Simulation summary

Task: estimate the r²SCAN+rVV10 result for KFrS (P4/nmm).
Answer: unit cell volume (Z = 2) 215.9 Å³